Task: estimate the DFT-HSE06 result for a Mn-for-Si substitution (Mn_{Si}) in a-SiO2 (mean over sites) (remark: this method missed its lab check; a learned potential made the glass; HSE06 spreads holes too much in silica).
Answer: vertical level above valence band (charge +1 to 0) 2.69 eV, vertical level below conduction band (charge +1 to 0) 4.80 eV, vertical level above valence band (charge 0 to -1) 4.94 eV, vertical level below conduction band (charge 0 to -1) 2.55 eV, vertical level above valence band (charge -1 to 0) 1.96 eV and vertical level below conduction band (charge -1 to 0) 5.53 eV